Simulation summary

Q: What does r2SCAN meta-GGA give for Sr$_{2}$Pd$_{6}$SnAs in R-3m?
A: The imaginary part of the interband dielectric function at 0.5 eV is 50, the imaginary part of the interband dielectric function at 0.75 eV is 37, the imaginary part of the interband dielectric function at 1 eV is 23, the imaginary part of the interband dielectric function at 1.25 eV is 14, the imaginary part of the interband dielectric function at 1.5 eV is 15 and the imaginary part of the interband dielectric function at 2 eV is 16.

Q: What does r2SCAN meta-GGA give for CaIrGe in Pnma?
A: The imaginary part of the interband dielectric function at 0.5 eV is 44, the imaginary part of the interband dielectric function at 0.75 eV is 25, the imaginary part of the interband dielectric function at 1 eV is 22, the imaginary part of the interband dielectric function at 1.25 eV is 20, the imaginary part of the interband dielectric function at 1.5 eV is 18 and the imaginary part of the interband dielectric function at 2 eV is 15.

Task: estimate the r2SCAN meta-GGA result for BaIn$_{2}$Ge in Cmcm.
Answer: imaginary part of the interband dielectric function at 0.5 eV 33, imaginary part of the interband dielectric function at 0.75 eV 28, imaginary part of the interband dielectric function at 1 eV 28, imaginary part of the interband dielectric function at 1.25 eV 24, imaginary part of the interband dielectric function at 1.5 eV 24 and imaginary part of the interband dielectric function at 2 eV 25

Task: estimate the r2SCAN meta-GGA result for NiAuZn in Cm.
Answer: imaginary part of the interband dielectric function at 0.5 eV 59, imaginary part of the interband dielectric function at 0.75 eV 56, imaginary part of the interband dielectric function at 1 eV 49, imaginary part of the interband dielectric function at 1.25 eV 31, imaginary part of the interband dielectric function at 1.5 eV 24 and imaginary part of the interband dielectric function at 2 eV 18